DFT results

According to r²SCAN, CoFeO2(OH)2 (P2_1/c, no. 14) has a unit cell volume of 119.5 Å³ and a number of formula units Z of 2.
According to GGA-PBEsol, HfTa3C2As2 (P3m1, no. 156) has a unit cell volume (8 atoms) of 113.9 Å³ and a volume per atom of 14.24 Å³.
According to r²SCAN, HfPtGe2 (Pmn2_1, no. 31) has a unit cell volume (8 atoms) of 143.2 Å³.
At the DFT-LDA level, B7NSb6 (R3, no. 146) shows a unit cell volume (hexagonal axes) of 642.7 Å³ and a number of formula units Z of 3.
At the r²SCAN+SOC level, ZnTl2SnP4 (I-42m, no. 121) shows a unit cell volume (16 atoms) of 396.7 Å³.
According to HSE, ScZnRhO4 (Imma) has a unit cell volume of 316.8 Å³, a number of formula units Z of 4 and a volume per atom of 11.31 Å³.
At the r²SCAN level, Ba2TiSnO6 (Fm-3m, no. 225) shows a unit cell volume (40 atoms) of 536.1 Å³.
At the r²SCAN level, LiWIn26P26 (F-43m, no. 216) shows a unit cell volume of 5594 Å³ and a number of formula units Z of 4.
At the PBE+D3 level, BaAg2SnS4 (I222, no. 23) shows a unit cell volume (16 atoms) of 392.0 Å³.
According to r²SCAN, V5S4 (I4/m, no. 87) has a unit cell volume (Z = 2) of 266.8 Å³.
According to HSEsol, BiRhTe (P2_13, no. 198) has a unit cell volume (Z = 4) of 269.6 Å³ and a volume per atom of 22.47 Å³.
According to r²SCAN, SrP3 (C2/m, no. 12) has a unit cell volume of 717.8 Å³, a number of formula units Z of 8 and a volume per atom of 22.43 Å³.
At the B3LYP level, FeRuGa6 (Pmn21) shows a unit cell volume of 277.1 Å³, a number of formula units Z of 2 and a volume per atom of 17.32 Å³.
At the GGA-PBE level, MoCoP (Pnma, no. 62) shows a unit cell volume (12 atoms) of 145.9 Å³.
At the GGA-PBEsol level, LaLuNb2O8 (I-4, no. 82) shows a unit cell volume of 305.7 Å³ and a number of atoms in the cell of 24.
At the r²SCAN level, BaAl2Te4 (Cccm, no. 66) shows a unit cell volume of 1015 Å³ and a number of atoms in the cell of 28.